DFT results

PBEsol gives Y$_2$FeAu in No. 123 (remark: doubtful; other calculations of this phase find no net moment) a total spin moment of 0.99 μB/formula unit.

HSE06 gives monoclinic NiP$_2$ a total spin moment of 0.00 μB/formula unit.

PBE+U gives MgV$_2$O$_4$ in No. 88 (remark: other calculations of this phase find no net moment) a total spin moment of 4.00 μB/formula unit.

optB88-vdW gives Y3TaCo8 in R3m a total spin moment of 0.00 μB/formula unit.

SCAN+rVV10 gives YMn2Ga2C in P4/mmm (remark: other calculations of this phase find no net moment) a total spin moment of 5.34 μB/formula unit.

PBEsol predicts that NdFeS$_3$ in No. 221 (remark: another spin order may be lower) has a total spin moment of 5.97 μB/formula unit.

r2SCAN+rVV10 predicts that Ti$_2$Si$_2$N$_5$ in No. 164 has a total spin moment of 0.00 μB/formula unit.

r2SCAN+rVV10 predicts that BaCN2 in R-3m has a total spin moment of 0.00 μB/formula unit.

r2SCAN+rVV10 predicts that Cs8K8Pb15RhCl48 in P-1 (remark: the magnetic order is undecided) has a total spin moment of 1.00 μB/formula unit.

r2SCAN+rVV10 gives HgCd4Se5 in R3m a total spin moment of 0.00 μB/formula unit.

r2SCAN predicts that CeCrGe$_3$ in No. 194 has a total spin moment of 0.00 μB/formula unit.

PBEsol gives ErVS$_4$ in No. 141 (remark: another spin order may be lower) a total spin moment of 2.96 μB/formula unit.

r2SCAN+rVV10 gives HgCd$_3$O$_2$F$_4$ in No. 73 a total spin moment of 0.00 μB/formula unit.

optB86b-vdW predicts that Cs$_3$Cd$_2$F$_7$ in No. 139 has a total spin moment of 0.00 μB/formula unit.

r2SCAN+rVV10 predicts that C$_6$H$_{13}$Cl$_2$CoN$_5$O$_4$ in No. 2 has a total spin moment of 0.00 μB/formula unit.

PBE gives cubic antiperovskite Mn$_3$ZnC a total spin moment of 6.99 μB/formula unit.

PBE gives CsRu$_2$P$_2$ in No. 139 a total spin moment of 0.00 μB/formula unit.

HSE06 gives Cs2KMoF6 in Fm-3m a total spin moment of 3.0 μB/formula unit.

mBEEF gives La$_2$FeNiO$_6$ in No. 148 a total spin moment of 4.0 μB/formula unit.

r2SCAN predicts that Hf3AlC2 in R-3m has a total spin moment of 0.00 μB/formula unit.

r2SCAN predicts that K$_3$VB$_2$O$_6$ in No. 58 (remark: another spin order may be lower) has a total spin moment of 2.00 μB/formula unit.

r2SCAN predicts that YTi$_2$O$_5$ in No. 59 has a total spin moment of 0.00 μB/formula unit.

r2SCAN+U predicts that CeZnF$_6$ in No. 225 has a total spin moment of 0.00 μB/formula unit.

r2SCAN+rVV10 predicts that K$_2$NiS$_2$ in No. 36 has a total spin moment of 0.00 μB/formula unit.